DFT results

DFT-r2SCAN gives Nb3Te2 [P21/m] an elastic constant (C46) of 7.0 GPa. DFT-r2SCAN predicts that Zr<sub>5</sub>Bi<sub>3</sub>S [#193] has an elastic constant (C11) of 193 GPa, an elastic constant (C12) of 86.5 GPa, an elastic constant (C13) of 72.6 GPa, an elastic constant (C33) of 153 GPa and an elastic constant (C44) of 46.1 GPa. r2SCAN+U and HSE06 gives Co<sub>5</sub>GaS<sub>8</sub> [#216] an elastic constant (C11) of 162 GPa, an elastic constant (C12) of 86.2 GPa and an elastic constant (C44) of 66.3 GPa. r2SCAN+rVV10 predicts that AgF<sub>2</sub> [#60] has an elastic constant (C44) of 33.0 GPa, an elastic constant (C55) of 22.9 GPa and an elastic constant (C66) of 19.2 GPa.